DFT results

rhombohedral RhCu (space group R$\bar{3}$m, rhombohedral) / r²SCAN / plasma energy: 7.01 eV / rms band velocity at the Fermi level: 4.60 ×10⁵ m/s / ρ$_{0λ}$ product: 5.51 ×10⁻¹⁶ Ω m² / minimum plasma frequency: 5.72 eV / maximum plasma energy ħω_p: 7.57 eV / ρλ product along the best axis: 5.22 ×10⁻¹⁶ Ω m²
hexagonal CaZnOTe (space group P6$_{3}$mc, hexagonal) / PET-OMAD-S (machine-learned potential) / B$_{0}$: 58 GPa
tetragonal LaCoRhAs$_{2}$ (space group P4/nmm, tetragonal) / r²SCAN / Bader partial charge averaged over La sites: 1.56 e / Bader partial charge averaged over Co sites: -0.13 e / Bader partial charge averaged over Rh sites: -0.38 e / Bader partial charge averaged over As sites: -0.52 e
monoclinic Ba$_{2}$Mg$_{2}$Sb$_{3}$ (space group C2/m, monoclinic) / r2SCAN and r2SCAN+rVV10 / frequency of the highest polar LO mode: 263 cm⁻¹